Calculated properties

crystal  symmetry  functional  remark  result
Ge2S3F2  P21/c  r²SCAN+rVV10  -  M<sub>tot</sub> per f.u. 0.00 μB
MgCu<sub>2</sub>GeSe<sub>4</sub>  Pmn2<sub>1</sub>  DFT-HSE06  -  magnetic moment 0.00 μB per formula unit
Al<sub>5</sub>GaFe<sub>4</sub>  P4/mmm  DFT (LDA)  -  magnetic moment per formula unit 0.00 μB
AlMnPt<sub>2</sub>  P4/mmm  DFT-r2SCAN  -  magnetic moment 0.00 μB/formula unit
AlGa<sub>2</sub>Re  P4<sub>2</sub>/mnm  DFT-r2SCAN  -  net moment per formula unit 0.00 μB
LiNa<sub>2</sub>PO<sub>4</sub>  Pmn2<sub>1</sub>  DFT-r2SCAN  -  net magnetic moment 0.00 μB/formula unit
FeIrSr<sub>3</sub>O<sub>6</sub>  R-3c  PBE+U  -  magnetic moment per formula unit 0.00 μB
Pd<sub>3</sub>Zr<sub>5</sub>H  P6<sub>3</sub>/mcm  DFT-r2SCAN  -  magnetic moment 0.00 μB per formula unit
Fe<sub>2</sub>LaMgSb<sub>2</sub>  P-3m1  PBEsol+SOC  another spin order may be lower  magnetic moment 3.52 μB/formula unit
ZnCaH<sub>4</sub>  I-42m  DFT-r2SCAN  -  total magnetic moment 0.00 μB per formula unit
Ga<sub>8</sub>C  P-1  DFT-r2SCAN  -  M<sub>tot</sub> per f.u. 0.00 μB
ReBa<sub>2</sub>O<sub>3</sub>N  Cmcm  DFT-r2SCAN  -  total magnetic moment 0.51 μB per formula unit
Ta2PtS7  C2/m  r²SCAN+D4  -  magnetic moment per formula unit 0.00 μB
KPbBi  P-6m2  DFT-r2SCAN  -  net magnetic moment 0.00 μB/formula unit
SnSi<sub>3</sub>Te<sub>4</sub>  R3m  r²SCAN+rVV10  -  magnetic moment 0.00 μB per formula unit
Ti4Ni2O  Fd-3m  DFT-r2SCAN  -  M<sub>tot</sub> per f.u. 3.12 μB
BaMn2SbP  I4mm  r²SCANh  -  net moment 0.00 μB/formula unit
Zr<sub>15</sub>Cs<sub>4</sub>C<sub>12</sub>O<sub>6</sub>  P-3  r²SCAN+rVV10  -  total spin moment 0.00 μB/formula unit
MnAg<sub>3</sub>Sc<sub>3</sub>Se<sub>8</sub>  R-3m  DFT-PBEsol  other calculations of this phase find no net moment  net moment 3.07 μB/formula unit
Cr2MnSi  Immm  DFT-r2SCAN  -  net moment 0.00 μB/formula unit
Ni3Fe3Cu2  Cmmm  DFT-PBEsol  another spin order may be lower  net moment per formula unit 9.95 μB
AuBe<sub>4</sub>Cu<sub>9</sub>Si<sub>4</sub>B<sub>2</sub>S<sub>20</sub>  P1  DFT-r2SCAN  -  net magnetic moment 0.00 μB per formula unit
Ti3NbMo  C2/m  DFT-r2SCAN  -  total magnetic moment 0.00 μB/formula unit
TiTe4  P4/mcc  r²SCAN+rVV10  -  total spin moment 0.00 μB/formula unit